DFT results

[r2SCAN+U] YPu2F11 (space group Ibam): unit cell volume (Z = 4) = 928.5 Å³, volume per atom = 16.58 Å³